DFT results

At the PBE0 level, YB6 in Pm-3m shows an E$_f$ of -0.42 eV atom⁻¹. According to r2SCAN+U, MoNa$_2$O$_4$Rb in I$\bar{4}$2m has an E$_f$ of -1.95 eV atom⁻¹. At the SevenNet-l3i5 (machine-learned potential) level, AlCsTe$_2$ in C2/c shows an E$_f$ of -0.88 eV atom⁻¹. At the r2SCAN level, PrNi2As2 in P4/nmm shows an E$_f$ of -0.88 eV atom⁻¹. At the r2SCAN level, Ti2MoIr in Fm-3m shows an E$_f$ of -0.68 eV atom⁻¹. According to HSE06, As$_3$Cd$_2$KMg$_2$ in R$\bar{3}$m has an E$_f$ of -0.57 eV atom⁻¹. At the vdW-DF-cx level, AlCaF$_6$ in Fm$\bar{3}$m shows an E$_f$ of -3.20 eV atom⁻¹. At the r2SCAN+U level, CoO$_{12}$P$_4$ in P2$_1$ shows an E$_f$ of -2.02 eV atom⁻¹. According to r2SCAN+rVV10, TiSnS4 in P-3m1 has an E$_f$ of -0.99 eV atom⁻¹. At the RPA@r2SCAN level, KAgO2 in Pmmm shows an E$_f$ of -0.74 eV atom⁻¹. According to r2SCAN+rVV10, ScOF in Pmmn has an E$_f$ of -4.07 eV atom⁻¹. According to SOGGA, Cu$_3$MgTi$_2$ in P4/mmm has an E$_f$ of -0.05 eV atom⁻¹.